Computed values

rhombohedral indium gallium zinc oxide (ZnInGaO4) in R3m, zinc-site lead / HSE (remark: further charges may be stable) / emission linewidth at 300 K for hole capture by the +1 charge state 0.65 eV
rhombohedral barium metasilicate (BaSiO3) in R-3m, barium-site potassium, 6c lattice site at (0, 0, 0.21) in reduced coordinates / r2SCAN with HSE06 band edges (remark: further charges may be stable) / PL band width W(300 K) for electron capture by the 0 state 0.81 eV
orthorhombic Hg1 P14 Pb1 in Pnma, phosphorus-site silicon, 4c lattice site at (0.09, 0.25, 0.39) in reduced coordinates / r2SCAN with HSE06 band edges (remark: further charges may be stable) / PL band width W(300 K) for electron capture by the 0 state 0.29 eV
monoclinic Ga2 P4 Sr3 in C2/c, missing phosphorus atom, frac. coords [0.16, 0.08, 0.58], Wyckoff symbol 8f / r2SCAN with HSE06 band edges (remark: further charges may be stable) / emission linewidth at 300 K for hole capture by the 0 charge state 0.34 eV
tetragonal zirconium dioxide, cobalt interstitial defect / DD-RSH-CAM (remark: further charges may be stable) / emission linewidth at 300 K for hole capture by the +1 charge state 0.65 eV
double perovskite Ba2DySbO6, missing barium atom / r2SCAN with HSE06 band edges (remark: further charges may be stable) / PL band width W(300 K) for electron capture by the -1 state 0.60 eV